formula; space group; functional; result
monoclinic KCdGe; P21/c; r2SCAN; "conventional cell volume 334.2 Å³; number of formula units Z 4; volume per atom 27.85 Å³"
orthorhombic Ca2Sc2O5; Pnnm; r2SCAN; "cell volume V 439.2 Å³; number of formula units Z 4; volume per atom 12.20 Å³"
trigonal In2NP; P3m1; LDA; "unit cell volume 156.5 Å³; number of formula units Z 2"
cubic Sn6GeO8; F-43m; r²SCAN+rVV10; unit cell volume (60 atoms) 1140 Å³